Computed values

- Zr$_{5}$NbC$_{5}$ (space group C2/m): PBEsol volume of the unit cell 296.3 Å³, number of formula units Z 2, volume per atom 13.47 Å³
- zinc telluride (space group F-43m): Stillinger-Weber (force field) volume of the unit cell 227.1 Å³, number of atoms in the cell 8, volume per atom 28.39 Å³
- MoBe$_{4}$Cd$_{3}$Sn$_{8}$P$_{16}$ (space group I-4): r2SCAN cell volume V 1435 Å³, number of atoms in the cell 64
- HfGa2-type TiAl$_{2}$: EAM (force field) unit cell volume (Z = 8) 398.5 Å³